DFT results

K4LiPa3Se8 (R-3m, No. 166); r²SCAN+rVV10; centre of gravity of the occupied Se 4p states with respect to the Fermi energy -3.43 eV
SnN3Cl (P2_1/m, No. 11); DFT (PBEsol) (remark: without LO-TO splitting); maximum zone-center phonon frequency (no LO-TO splitting) 2088 cm-1
Y5GeTe4(001) surface (I4/m, No. 87), 12.0 Å thick film; DFT (r2SCAN); surface energy σ 0.5 J/m2
La6PtN4 (Cmcm, No. 63); hybrid DFT (HSE06); calculated bandgap 0.0 eV
Na2Pr4O2Cl9 (P2_1/m, No. 11); DFT (r2SCAN); second-order elastic constant C44 13.4 GPa; second-order elastic constant C55 13.2 GPa; second-order elastic constant C66 17.7 GPa; second-order elastic constant C15 1.5 GPa; second-order elastic constant C25 -0.1 GPa; second-order elastic constant C35 -4.6 GPa
Ba3FeUSe6 (R-3c, No. 167); r²SCAN+rVV10; second-order elastic constant C11 83.8 GPa; second-order elastic constant C12 31.5 GPa; second-order elastic constant C13 28.8 GPa; second-order elastic constant C33 111 GPa; second-order elastic constant C44 27.4 GPa; second-order elastic constant C14 1.6 GPa
Zn2Si2AsP3 (C2, No. 5); DFT (r2SCAN); G 57 GPa; E-modulus 140.8 GPa
Ti4CN3 (P-3m1, No. 164); DFT (PBEsol); bulk resistivity at room temperature 22 μΩ cm
PrMoO4 (C2/c, No. 15); r²SCAN+U shifted to the HSE06 gap; RI at 589 nm (almost normal to the bc plane) 2.31; index of refraction at 589 nm along a principal axis tilted 6° from b 2.33; refractive index (589 nm, 4° from c) 2.42
K2PdBrCl3 (Amm2, No. 38), T = 300 K; r²SCAN+rVV10; cubic anharmonicity of the forces at classical thermal amplitudes as a percentage of the harmonic term 23; 4ph percentage of the scattering rate of heat-carrying modes 12; percentage contribution of tunneling to thermal conductivity 16
SnSbAs2 (Cm, No. 8); r²SCAN+rVV10 (remark: metallic, and in good metals electrons carry most of the heat); κ_e at 300 K (Wiedemann–Franz, PBEsol) 47 W/(m K); Pugh's ductility index (B/G) 3.45; longitudinal elastic wave velocity (v_l) 3.37 km/s; S-wave velocity V_S 1.54 km/s; average sound velocity 1.74 km/s; T_D 178 K; minimal lattice thermal conductivity (k_min) 0.42 W/(m K)
Ti2GeN (P6_3/mmc, No. 194); DFT (PBEsol); average volume per atom 12 Å³ per atom